Calculations on rhombohedral Nb2VC2 [R3m] with r2SCAN yield a unit-cell volume (hexagonal axes) of 181.1 Å³ and a number of atoms in the cell of 15.
With PET-MAD-S 1.6+D3(BJ) (machine-learned potential), we obtain for trigonal tin nitride (Sn3N4) [P31c] a unit-cell volume of 471.6 Å³ and a number of atoms in the cell of 28.